Computed values

Within r2SCAN meta-GGA, the 119Sn Mössbauer resonance in TiFeRuSn intermetallic [F-43m] is found to have an isomer shift against CaSnO3 or SnO2 (Sn) of 1.19 mm/s, a quadrupole splitting (Sn) of 0.01 mm/s, a field gradient Vzz (Sn) of -0.156 ×10²¹ V/m² and a field gradient's asymmetry (Sn) of 0.00.

Within r²SCAN+rVV10, the 119Sn Mössbauer resonance in BeSn2F6 (beryllium tin fluoride) [C2/c] is found to have an isomer shift against CaSnO3 or SnO2 (Sn) of 3.64 mm/s, a quadrupole splitting (Sn) of 1.90 mm/s, a field gradient Vzz (Sn) of -22.9 ×10²¹ V/m² and a field gradient's asymmetry (Sn) of 0.08.

Within r2SCAN meta-GGA, the 119Sn Mössbauer resonance in Mg8Sn3Ge (magnesium tin germanide) [Pm-3m] is found to have an isomer shift against CaSnO3 or SnO2 (Sn) of 1.70 mm/s, a quadrupole splitting (Sn) of 0.23 mm/s, a field gradient Vzz (Sn) of -2.81 ×10²¹ V/m² and a field gradient's asymmetry (Sn) of 0.00.

The 119Sn Mössbauer spectrum of BaIr2Sn2 [I4/mmm] was studied in r2SCAN meta-GGA, where its isomer shift against CaSnO3 or SnO2 (Sn) equals 1.71 mm/s, its quadrupole splitting (Sn) equals -0.70 mm/s, its field gradient Vzz (Sn) equals 8.49 ×10²¹ V/m² and its field gradient's asymmetry (Sn) equals 0.00.

The 119Sn Mössbauer resonance in SnPb4TeS4 [R3m] was studied in r²SCAN+rVV10, where its isomer shift against CaSnO3 or SnO2 (Sn) equals 3.70 mm/s, its quadrupole splitting (Sn) equals 0.04 mm/s, its field gradient Vzz (Sn) equals -0.43 ×10²¹ V/m² and its field gradient's asymmetry (Sn) equals 0.00.

Within r2SCAN meta-GGA, the 119Sn Mössbauer spectrum of Zr2Rh2Sn [P4/mbm] is found to have an isomer shift against CaSnO3 or SnO2 (Sn) of 1.66 mm/s, a quadrupole splitting (Sn) of -0.90 mm/s, a field gradient Vzz (Sn) of 10.8 ×10²¹ V/m² and a field gradient's asymmetry (Sn) of 0.00.

Within r2SCAN meta-GGA, the 119Sn Mössbauer spectrum of La2Rh5Zn2Sn [P4/mbm] is found to have an isomer shift against CaSnO3 or SnO2 (Sn) of 1.50 mm/s, a quadrupole splitting (Sn) of -0.37 mm/s, a field gradient Vzz (Sn) of 4.42 ×10²¹ V/m² and a field gradient's asymmetry (Sn) of 0.00.

Within r2SCAN meta-GGA, the 119Sn Mössbauer spectrum of Sc2MgPd4Sn [R-3m] is found to have an isomer shift against CaSnO3 or SnO2 (Sn) of 1.44 mm/s, a quadrupole splitting (Sn) of -0.08 mm/s, a field gradient Vzz (Sn) of 0.93 ×10²¹ V/m² and a field gradient's asymmetry (Sn) of 0.00.

Within r2SCAN meta-GGA, the 119Sn Mössbauer resonance in V6PtSn intermetallic [Pm-3] is found to have an isomer shift against CaSnO3 or SnO2 (Sn) of 1.49 mm/s, a quadrupole splitting (Sn) of -0.08 mm/s, a field gradient Vzz (Sn) of 0.98 ×10²¹ V/m² and a field gradient's asymmetry (Sn) of 0.00.

Within r2SCAN meta-GGA, the 119Sn Mössbauer spectrum of Ti3Al2Sn [Cmmm] is found to have an isomer shift against CaSnO3 or SnO2 (Sn) of 1.54 mm/s, a quadrupole splitting (Sn) of 1.17 mm/s, a field gradient Vzz (Sn) of -14.0 ×10²¹ V/m² and a field gradient's asymmetry (Sn) of 0.24.

The 119Sn Mössbauer resonance in Rb2PuSnSe4 (rubidium plutonium tin selenide) [P2/m] was studied in r²SCAN+rVV10, where its isomer shift against CaSnO3 or SnO2 (Sn) equals 3.46 mm/s, its quadrupole splitting (Sn) equals -0.12 mm/s, its field gradient Vzz (Sn) equals 1.46 ×10²¹ V/m² and its field gradient's asymmetry (Sn) equals 0.05.

Within r2SCAN meta-GGA, the 119Sn Mössbauer resonance in MgAgAs-type SnAuTm is found to have an isomer shift against CaSnO3 or SnO2 (Sn) of 1.69 mm/s and a quadrupole splitting (Sn) of 0.00 mm/s.

Within r²SCAN+rVV10, the 119Sn Mössbauer resonance in SnSbTeSe2 [P2_1/m] is found to have an isomer shift against CaSnO3 or SnO2 (Sn) of 2.69 mm/s, a quadrupole splitting (Sn) of 0.42 mm/s, a field gradient Vzz (Sn) of -4.40 ×10²¹ V/m² and a field gradient's asymmetry (Sn) of 0.95.

The 119Sn Mössbauer resonance in Sn2GeI6 [P-31m] was studied in r²SCAN+rVV10, where its isomer shift against CaSnO3 or SnO2 (Sn) equals 4.05 mm/s, its quadrupole splitting (Sn) equals -0.08 mm/s, its field gradient Vzz (Sn) equals 0.98 ×10²¹ V/m² and its field gradient's asymmetry (Sn) equals 0.00.

Within r2SCAN meta-GGA, the 119Sn Mössbauer resonance in In12Ga7Sn intermetallic [R-3] is found to have an isomer shift against CaSnO3 or SnO2 (Sn) of 2.54 mm/s, a quadrupole splitting (Sn) of 0.28 mm/s, a field gradient Vzz (Sn) of -3.33 ×10²¹ V/m² and a field gradient's asymmetry (Sn) of 0.00.

The 119Sn Mössbauer resonance in CrRhSnO6 (chromium rhodium tin oxide) [P4_2nm] was studied in r2SCAN meta-GGA, where its isomer shift against CaSnO3 or SnO2 (Sn) equals 0.20 mm/s, its quadrupole splitting (Sn) equals -0.60 mm/s, its field gradient Vzz (Sn) equals 7.19 ×10²¹ V/m² and its field gradient's asymmetry (Sn) equals 0.11.

The 119Sn Mössbauer spectrum of Sr3Sn2As4 [C2/c] was studied in r²SCAN+rVV10, where its isomer shift against CaSnO3 or SnO2 (Sn) equals 1.86 mm/s, its quadrupole splitting (Sn) equals -0.87 mm/s, its field gradient Vzz (Sn) equals 9.87 ×10²¹ V/m² and its field gradient's asymmetry (Sn) equals 0.64.

The 119Sn Mössbauer resonance in RhZnSn intermetallic [P4/nmm] was studied in r2SCAN meta-GGA, where its isomer shift against CaSnO3 or SnO2 (Sn) equals 1.86 mm/s, its quadrupole splitting (Sn) equals -0.07 mm/s, its field gradient Vzz (Sn) equals 0.80 ×10²¹ V/m² and its field gradient's asymmetry (Sn) equals 0.00.

Within r2SCAN meta-GGA, the 119Sn Mössbauer resonance in Pd5Ga2Sn intermetallic [I4/mcm] is found to have an isomer shift against CaSnO3 or SnO2 (Sn) of 1.52 mm/s, a quadrupole splitting (Sn) of 0.28 mm/s, a field gradient Vzz (Sn) of -3.34 ×10²¹ V/m² and a field gradient's asymmetry (Sn) of 0.00.

The 119Sn Mössbauer resonance in Rb2SrSn2Te4 (rubidium strontium tin telluride) [C2/m] was studied in r²SCAN+rVV10, where its isomer shift against CaSnO3 or SnO2 (Sn) equals 2.89 mm/s, its quadrupole splitting (Sn) equals 0.72 mm/s, its field gradient Vzz (Sn) equals -8.57 ×10²¹ V/m² and its field gradient's asymmetry (Sn) equals 0.26.

Within r2SCAN meta-GGA, the 119Sn Mössbauer spectrum of Mg4ZnSn [R-3m] is found to have an isomer shift against CaSnO3 or SnO2 (Sn) of 1.87 mm/s, a quadrupole splitting (Sn) of -0.83 mm/s, a field gradient Vzz (Sn) of 9.97 ×10²¹ V/m² and a field gradient's asymmetry (Sn) of 0.00.

The 119Sn Mössbauer resonance in La3Ni2PtSn3 intermetallic [P-62m] was studied in r2SCAN meta-GGA, where its isomer shift against CaSnO3 or SnO2 (Sn) equals 1.80 mm/s, its quadrupole splitting (Sn) equals -0.76 mm/s, its field gradient Vzz (Sn) equals 8.72 ×10²¹ V/m² and its field gradient's asymmetry (Sn) equals 0.55.

Within r2SCAN meta-GGA, the 119Sn Mössbauer resonance in Mg2PdSn intermetallic [Pmmn] is found to have an isomer shift against CaSnO3 or SnO2 (Sn) of 1.94 mm/s, a quadrupole splitting (Sn) of -0.45 mm/s, a field gradient Vzz (Sn) of 5.29 ×10²¹ V/m² and a field gradient's asymmetry (Sn) of 0.32.

Within r²SCAN+rVV10, the 119Sn Mössbauer resonance in Ba5SnI4 (barium tin iodide) [I4/m] is found to have an isomer shift against CaSnO3 or SnO2 (Sn) of 1.99 mm/s, a quadrupole splitting (Sn) of -0.42 mm/s, a field gradient Vzz (Sn) of 5.08 ×10²¹ V/m² and a field gradient's asymmetry (Sn) of 0.00.